Computed values

| Crystal | Symmetry | Method | Result |
|---|---|---|---|
| Ni$_8$Ge$_2$As | Immm, orthorhombic | r2SCAN | plasma frequency 3.41 eV; rms Fermi velocity 3.25 ×10⁵ m/s; resistivity times mean free path 15.2 ×10⁻¹⁶ Ω m²; lowest plasma frequency 2.75 eV; highest plasma frequency 3.82 eV; resistivity times mean free path along best axis 11.5 ×10⁻¹⁶ Ω m² |
| PdSbF$_6$ | Fm-3m, cubic | r2SCAN | plasma frequency 1.18 eV; rms Fermi velocity 3.05 ×10⁵ m/s; resistivity times mean free path 127 ×10⁻¹⁶ Ω m²; spin polarisation of current -49 % |
| Ca$_2$LaMg$_5$ | I4/mmm, tetragonal | r2SCAN | plasma frequency 3.06 eV; rms Fermi velocity 4.22 ×10⁵ m/s; resistivity times mean free path 24.1 ×10⁻¹⁶ Ω m²; lowest plasma frequency 2.91 eV; highest plasma frequency 3.13 eV; resistivity times mean free path along best axis 23.6 ×10⁻¹⁶ Ω m² |
| Mg$_3$HfPt$_4$ | Pmma, orthorhombic | r2SCAN | plasma frequency 4.73 eV; rms Fermi velocity 7.53 ×10⁵ m/s; resistivity times mean free path 17.5 ×10⁻¹⁶ Ω m²; lowest plasma frequency 4.01 eV; highest plasma frequency 5.13 eV; resistivity times mean free path along best axis 15.3 ×10⁻¹⁶ Ω m² |
| NiRu$_4$Al$_5$ | P4/mmm, tetragonal | r2SCAN | plasma frequency 5.91 eV; rms Fermi velocity 5.14 ×10⁵ m/s; resistivity times mean free path 8.50 ×10⁻¹⁶ Ω m²; lowest plasma frequency 4.68 eV; highest plasma frequency 6.43 eV; resistivity times mean free path along best axis 6.91 ×10⁻¹⁶ Ω m² |
| Ca$_2$Ir$_2$Ge$_2$C | C2/m, monoclinic | r2SCAN | plasma frequency 3.43 eV; rms Fermi velocity 4.44 ×10⁵ m/s; resistivity times mean free path 20.3 ×10⁻¹⁶ Ω m²; lowest plasma frequency 2.03 eV; highest plasma frequency 4.33 eV; resistivity times mean free path along best axis 13.1 ×10⁻¹⁶ Ω m² |
| Pd$_2$ZrSn | Fm-3m, cubic | r2SCAN | plasma frequency 4.26 eV; rms Fermi velocity 5.69 ×10⁵ m/s; resistivity times mean free path 15.7 ×10⁻¹⁶ Ω m² |
| Ba$_2$PtP$_3$ | P2$_1$/c, monoclinic | r²SCAN+rVV10 | plasma frequency 1.90 eV; rms Fermi velocity 2.74 ×10⁵ m/s; resistivity times mean free path 42.3 ×10⁻¹⁶ Ω m²; lowest plasma frequency 1.20 eV; highest plasma frequency 2.46 eV; resistivity times mean free path along best axis 28.4 ×10⁻¹⁶ Ω m² |
| Ca$_3$YPd$_4$ | P4/mmm, tetragonal | r2SCAN | plasma frequency 4.81 eV; rms Fermi velocity 7.78 ×10⁵ m/s; resistivity times mean free path 17.6 ×10⁻¹⁶ Ω m²; lowest plasma frequency 4.50 eV; highest plasma frequency 4.95 eV; resistivity times mean free path along best axis 16.0 ×10⁻¹⁶ Ω m² |
| La$_2$Ni$_6$B | R-3m, rhombohedral | r2SCAN | plasma frequency 2.89 eV; rms Fermi velocity 3.90 ×10⁵ m/s; resistivity times mean free path 25.5 ×10⁻¹⁶ Ω m²; lowest plasma frequency 2.76 eV; highest plasma frequency 2.96 eV; resistivity times mean free path along best axis 23.9 ×10⁻¹⁶ Ω m² |
| Sc$_2$Fe$_3$Ga$_4$ | Fmmm, orthorhombic | r2SCAN | plasma frequency 3.90 eV; rms Fermi velocity 4.12 ×10⁵ m/s; resistivity times mean free path 15.5 ×10⁻¹⁶ Ω m²; lowest plasma frequency 3.81 eV; highest plasma frequency 4.05 eV; resistivity times mean free path along best axis 15.5 ×10⁻¹⁶ Ω m² |
| Sc$_2$GaSi | P2$_1$/m, monoclinic | r2SCAN | plasma frequency 3.54 eV; rms Fermi velocity 3.81 ×10⁵ m/s; resistivity times mean free path 15.7 ×10⁻¹⁶ Ω m²; lowest plasma frequency 2.05 eV; highest plasma frequency 5.02 eV; resistivity times mean free path along best axis 7.85 ×10⁻¹⁶ Ω m² |